DFT results

r2SCAN+U+rVV10 run on trigonal MgNiO2H2Cl2 (P3m1) finished: principal EFG component Vzz at the Mg site = 1.03 ×10²¹ V/m², asymmetry parameter of the electric field gradient at Mg = 0.00, magnitude of e²qQ/h at the Mg site = 4.97 MHz, highest Mg NQR frequency = 1.49 MHz, principal EFG component Vzz at the Ni site = 0.139 ×10²¹ V/m², asymmetry parameter of the electric field gradient at Ni = 0.00